Calculated properties

We ran r2SCAN meta-GGA on Al2 C1 O1 Ti4 [P-3m1] and found that its energy above the hull (EAH) is 55 meV/atom, its E<sub>coh</sub> per atom is 5.73 eV atom⁻¹, its D(E<sub>F</sub>) is 0.41 per eV per atom, its bare Sommerfeld coefficient is 7.68 mJ/(mol K²) and its D<sub>calc</sub> is 4.25 g/cm3.